Task: estimate the r2SCAN meta-GGA result for Zn2SiAs3 in Imm2.
Answer: average partial charge on zinc by Bader partitioning 0.56 e, average partial charge on silicon by Bader partitioning 1.43 e and average partial charge on arsenic by Bader partitioning -0.85 e

Task: estimate the r2SCAN meta-GGA result for rhombohedral CoCeH6 in R-3m.
Answer: average partial charge on cerium by Bader partitioning 1.97 e, average partial charge on cobalt by Bader partitioning 0.35 e and average partial charge on hydrogen by Bader partitioning -0.39 e

Q: What does r²SCAN+rVV10 give for triclinic C18H12O4S4 in P-1?
A: The average partial charge on carbon by Bader partitioning is 0.14 e, the average partial charge on hydrogen by Bader partitioning is 0.09 e, the average partial charge on oxygen by Bader partitioning is -1.19 e and the average partial charge on sulfur by Bader partitioning is 0.30 e.

Q: What does r²SCAN+rVV10 give for SrCdGeSe4 in Ama2?
A: The average partial charge on strontium by Bader partitioning is 1.55 e, the average partial charge on cadmium by Bader partitioning is 0.82 e, the average partial charge on germanium by Bader partitioning is 1.04 e and the average partial charge on selenium by Bader partitioning is -0.85 e.

Task: estimate the r2SCAN meta-GGA result for La4Pd in I4/m.
Answer: average partial charge on lanthanum by Bader partitioning 0.46 e and average partial charge on palladium by Bader partitioning -1.84 e

Q: What does r2SCAN meta-GGA give for monoclinic TmDy2K3O6 in C2/m?
A: The average partial charge on potassium by Bader partitioning is 0.81 e, the average partial charge on dysprosium by Bader partitioning is 2.11 e, the average partial charge on thulium by Bader partitioning is 2.13 e and the average partial charge on oxygen by Bader partitioning is -1.46 e.

Task: estimate the r2SCAN meta-GGA result for orthorhombic Zr2BC in Cmcm.
Answer: average partial charge on zirconium by Bader partitioning 1.75 e, average partial charge on boron by Bader partitioning -1.34 e and average partial charge on carbon by Bader partitioning -2.15 e

Q: What does r²SCAN+rVV10 give for orthorhombic GaPbCsTe3 in Cmcm?
A: The average partial charge on cesium by Bader partitioning is 0.78 e, the average partial charge on lead by Bader partitioning is 0.78 e, the average partial charge on gallium by Bader partitioning is 0.66 e and the average partial charge on tellurium by Bader partitioning is -0.74 e.

Q: What does r2SCAN meta-GGA give for tetragonal Co2Na5S4Br in I4mm?
A: The average partial charge on sodium by Bader partitioning is 0.86 e, the average partial charge on cobalt by Bader partitioning is 0.85 e, the average partial charge on sulfur by Bader partitioning is -1.28 e and the average partial charge on bromine by Bader partitioning is -0.89 e.

Task: estimate the r2SCAN meta-GGA result for orthorhombic In5Pd2Ca in Immm.
Answer: average partial charge on calcium by Bader partitioning 1.45 e, average partial charge on palladium by Bader partitioning -1.03 e and average partial charge on indium by Bader partitioning 0.12 e

Q: What does r2SCAN meta-GGA give for Sm2Rh3Ge in R-3m?
A: The average partial charge on samarium by Bader partitioning is 1.42 e, the average partial charge on rhodium by Bader partitioning is -0.89 e and the average partial charge on germanium by Bader partitioning is -0.17 e.

Q: What does r2SCAN meta-GGA give for Ag2Al3 in P-1?
A: The average partial charge on silver by Bader partitioning is -0.76 e and the average partial charge on aluminum by Bader partitioning is 0.51 e.